{"compound": "Ni₇SnSb₂", "space_group": "I4/mmm, No. 139", "method": "DFT (r2SCAN)", "cell volume V (Z = 2) [Å³]": 288.0}
{"compound": "Rb₃Ca₂Cl₇", "space_group": "I4/mmm, No. 139", "method": "PET-MAD-S 1.6 (machine-learned potential)", "volume of the conventional unit cell (Z = 2) [Å³]": 776.1}
{"compound": "Ti₂V₄CoGa₃", "space_group": "R3̄m, No. 166", "method": "DFT (r2SCAN)", "unit cell volume (hexagonal axes, Z = 3) [Å³]": 425.1, "volume per atom [Å³]": 14.17}
{"compound": "CsH₂N", "space_group": "P1, No. 1", "method": "DFT (LDA)", "unit-cell volume [Å³]": 67.41, "number of formula units Z": 1, "volume per atom [Å³]": 16.85}
{"compound": "HfZr3C2", "space_group": "R-3m", "method": "r2SCAN+rVV10", "conventional cell volume (hexagonal axes) [Å³]": 614.5, "number of formula units Z": 6, "volume per atom [Å³]": 17.07}
{"compound": "Hf₂TiSSe₅", "space_group": "P3m1, No. 156", "method": "r2SCAN+D3(BJ)", "volume of the unit cell [Å³]": 212.1, "number of formula units Z": 1}
{"compound": "InGaP₂", "space_group": "P3m1, No. 156", "method": "MACE-MPA-0 (machine-learned potential)", "volume of the unit cell [Å³]": 286.1, "number of formula units Z": 3}
{"compound": "In2AlAs2Sb", "space_group": "Imm2", "method": "PET-OMat-S (machine-learned potential)", "conventional cell volume (12 atoms) [Å³]": 356.3}
{"compound": "LaHgPO", "space_group": "P4/nmm, No. 129", "method": "DFT (LDA)", "volume of the unit cell [Å³]": 150.5, "number of formula units Z": 2}
{"compound": "Li3CrF6", "space_group": "P-31m", "method": "r2SCAN+U", "unit cell volume (10 atoms) [Å³]": 113.1}
{"compound": "NiPd₄Se", "space_group": "C2/m, No. 12", "method": "DFT-PBEsol", "unit cell volume (12 atoms) [Å³]": 171.3}
{"compound": "Fe₆Co₂PdNi", "space_group": "P4mm, No. 99", "method": "MACE-MPA-0 (machine-learned potential)", "volume of the unit cell (Z = 1) [Å³]": 122.2}